First-principles data

formula, space group, method, calculated bandgap of the PV cell absorber [eV]
CuGa₃P₂Se₂, P4̄m2, "HSE06, with r²SCAN's spin-orbit correction", 1.61